Task: estimate the PBEsol+DMFT result for Co2AgCu3 (P4/mmm) (on the lattice of Pt2AgCu3).
Answer: largest screened d-shell local moment in the paramagnetic phase 1.669 μB and max. d-shell μ$_{inst}$ 1.868 μB

Task: estimate the r²SCAN result for monoclinic Sc$_6$SbAs$_5$ (C2/m).
Answer: ρ × λ (worst axis) 52.3 ×10⁻¹⁶ Ω m²

Task: estimate the HSE12+SOC result for a two-dimensional (2D) nanosheet of triclinic HgPF$_6$Br (P1) (1L) (remark: doubtful).
Answer: surface ionisation energy 11.27 eV

Task: estimate the r²SCAN result for the (111) facet of orthorhombic Cs$_4$Zn$_3$F$_{10}$ (Cmce) (CsF$_2$ termination above CsF, from the bulk band edges).
Answer: surface ionisation energy 6.20 eV

Q: What does the study of a defect (r2SCAN, against HSE06's band edges) give for the Fe interstitial (Fe$_{\mathrm{i}}$) in monoclinic HfO$_2$?
A: The formation energy of the defect with the Fermi level at mid-gap, under growth conditions that favour it is 2.51 eV and the formation energy of the interstitial with the Fermi level at midgap, referenced to the pure element is 2.51 eV.

Q: What does r2SCAN+U shifted to the HSE06 gap give for monoclinic Li$_2$NiMn(PO$_4$)$_2$ (P2$_1$/m)?
A: The optical absorption edge at 1 μm⁻¹ (direct transitions only) is 4.35 eV, the calculated offset of the absorption onset above the band gap is 0.04 eV, the optical absorption edge at 10 μm⁻¹ (direct transitions only) is 4.67 eV, the α$_{direct}$ at λ = 589 nm is 0.00 per μm and the ideal PCE at 0.5 μm absorber thickness (direct transitions only) is 0.0 %.

Task: estimate the r²SCAN result for orthorhombic Pd$_2$CuSn (Pmmn).
Answer: electron occupation of the 5p subshell per tin atom 2.8 and centre of gravity of the occupied Sn 5p states with respect to the Fermi energy -4.14 eV

Q: What does r²SCAN give for orthorhombic HfTaB$_4$ (Immm)?
A: The ω$_p$ is 7.12 eV, the RMS Fermi velocity is 9.23 ×10⁵ m/s, the ρ$_0$ × λ is 9.43 ×10⁻¹⁶ Ω m², the smallest intraband plasma frequency is 6.68 eV, the ω$_p$,max is 7.42 eV and the best-axis ρλ is 8.92 ×10⁻¹⁶ Ω m².